Calculated properties

We ran PBEsol+D3 on AsIn$_{3}$P$_{2}$ (I-4m2) and found that its volume of the conventional unit cell is 315.6 Å³ and its number of formula units Z is 2. We ran r2SCAN+rVV10 on GaHgInS$_{4}$ (I-4) and found that its volume of the conventional unit cell (14 atoms) is 329.7 Å³ and its volume per atom is 23.55 Å³. We ran PET-OMat-S (machine-learned potential) on BeHg$_{3}$S$_{2}$Te$_{2}$ (Cmm2) and found that its volume of the conventional unit cell (Z = 2) is 447.6 Å³. We ran GFN1-xTB (tight binding) on B1 CGe and found that its volume of the conventional unit cell is 84.79 Å³, its number of atoms in the cell is 8 and its volume per atom is 10.60 Å³. We ran MACE-MPA-0 (machine-learned potential) on B$_{6}$NP$_{3}$Sb$_{2}$ (P3m1) and found that its volume of the conventional unit cell (12 atoms) is 153.8 Å³ and its volume per atom is 12.82 Å³. When Hf$_{3}$Tc$_{4}$Zn (Im-3m) is calculated with r²SCAN, the volume of the conventional unit cell is 261.8 Å³ and the number of atoms in the cell is 16.